Computed values

Calculations on CrCl2F4 [C2/m] with r2SCAN+rVV10 yield a magnetic moment of 2.43 μB/formula unit.
With r2SCAN, we obtain for Na3POS3 [Cmc21] a magnetic moment of 0.00 μB/formula unit.
Calculations on Ca3Al2Ge2 [Immm] with r2SCAN yield a magnetic moment of 0.00 μB/formula unit.
Calculations on FeCoAu4 [Pm] with BEEF-vdW (remark: another spin order may be lower) yield a magnetic moment of 4.75 μB/formula unit.
Calculations on Fe2S3 [R-3] with HSE06 (remark: another spin order may be lower) yield a magnetic moment of 2.0 μB/formula unit.
With r2SCAN, we obtain for GaAlBN3 [R3m] a magnetic moment of 0.00 μB/formula unit.
With PBE+U, we obtain for Ni2Te2O9 [Fdd2] (remark: another spin order may be lower) a magnetic moment of 2.00 μB/formula unit.
With r2SCAN+rVV10, we obtain for Cs2PdP2 [Cmcm] a magnetic moment of 0.00 μB/formula unit.
With PBE, we obtain for CaNH [Cmcm] a magnetic moment of 0.00 μB/formula unit.
Calculations on PbC6ClF [P1] with r2SCAN yield a magnetic moment of 0.00 μB/formula unit.
With vdW-DF2, we obtain for tetragonal U3Si (remark: in its own antiferromagnetic order) a magnetic moment of 0.00 μB/formula unit.
Calculations on Ba3SiO5 [I4/mcm] with r2SCAN0 yield a magnetic moment of 0.00 μB/formula unit.